DFT results

Compound & Space group & Functional & Distance to the next valence band [eV] \\
\hline
Br$_6$InLiZr & P-31c & r2SCAN+rVV10 & 0.55 \\
SrErF$_5$ & C2/c & r²SCAN & 0.17 \\
As$_2$Ba$_3$S$_8$ & P2$_1$/c & r2SCAN+rVV10 & 0.00 \\
rubidium hexafluorogermanate & P-3m1 & r²SCAN & 0.00 \\
BO$_4$Sb & I4$_1$/amd & r²SCAN & 0.36 \\
alpha′-digallium trisulfide & Cc & r²SCAN & 0.14 \\
Na$_2$RbS$_4$Sb & I-42m & r2SCAN+rVV10 & 0.00 \\
Se$_2$Te & C2 & r2SCAN+rVV10 & 0.03 \\
Cl$_7$Ge$_2$Tl$_3$ & I4/mmm & r2SCAN+rVV10 & 0.46 \\
AgBSe$_2$ & I-42d & r²SCAN & 0.27 \\
C2H2AgN3 & P-1 & r2SCAN+rVV10 & 0.02 \\
thallium gallium ditelluride & I4/mcm & r2SCAN+rVV10 & 0.46 \\
K2Mg3S4 & P2/c & r2SCAN+rVV10 & 0.00 \\
Ca3SiO4Br2 & P-1 & r²SCAN & 0.01 \\
ClI$_2$N$_3$Sr$_6$ & P-3m1 & r2SCAN+rVV10 & 0.00 \\
Ca2MgH6 & P-3m1 & r²SCAN & 1.01 \\